DFT results

When SrEu2I6 (P-31m) is calculated with r2SCAN+rVV10, the minimum europium–iodine bond distance d_min is 3.22 Å and the minimum strontium–iodine bond distance d_min is 3.28 Å.

When Sc2RhAl (P4/mmm) is calculated with DFT-r2SCAN, the minimum scandium–aluminum bond distance d_min is 2.85 Å and the minimum scandium–rhodium bond distance d_min is 2.85 Å.